compound, symmetry, theory, remark, result
FrTe3Se, #2, r2SCAN+rVV10, -, cell volume 403.4 Å³; number of atoms in the cell 10
tetragonal Ruddlesden-Popper Sr3Hf2O7, -, r²SCAN, -, cell volume (24 atoms) 352.8 Å³; volume per atom 14.70 Å³
Al2InP3, P3m1, MS-B86bl, -, cell volume (Z = 1) 135.1 Å³; volume per atom 22.52 Å³
CoNiCu, #107, HISS, -, cell volume (Z = 2) 70.58 Å³
Rb2HgO2, #139, PET-OMAD-S (machine-learned potential), -, cell volume 239.4 Å³; number of formula units Z 2
ordered CrIn0.5Ga0.5O3, #6, GGA-PBEsol, "doubtful: the cells may differ in a second way, such as a distortion that only some of them made, so their differences needn't come from the stated change", cell volume (10 atoms) 107.3 Å³
HgMoIr2, P4/mmm, LDA, -, cell volume (4 atoms) 60.42 Å³
YAu2Si2, #139, r²SCAN, -, cell volume 183.6 Å³; number of atoms in the cell 10
PrFeO4, #15, r²SCAN, -, cell volume 291.4 Å³; number of atoms in the cell 24
RbCd26S26F, Fm-3m, r2SCANh, -, cell volume 4400 Å³; number of atoms in the cell 216
Sc3SbSe2, #71, r²SCAN, -, cell volume 265.1 Å³; number of atoms in the cell 12
CaPd4P3, P4/mmm, r²SCAN, -, cell volume 129.1 Å³; number of formula units Z 1
Sn3TeS6, #5, r2SCAN+rVV10, -, cell volume (Z = 6) 1566 Å³; volume per atom 26.10 Å³
GeHfO2S, P4/mmm, SevenNet-0 (machine-learned potential), -, cell volume 83.71 Å³; number of formula units Z 1
TiTaGaC, #186, r²SCAN, -, cell volume (8 atoms) 110.6 Å³; volume per atom 13.82 Å³
La2AlSi, #38, r²SCAN, -, cell volume 221.2 Å³; number of formula units Z 2